Calculated properties

## AuAgC4P4 (No. 13)
DFT-PBEsol results
unit cell volume (Z = 2): 457.9 Å³

## RuS2 (Pnnm)
DFT-r2SCAN results
unit cell volume (6 atoms): 92.28 Å³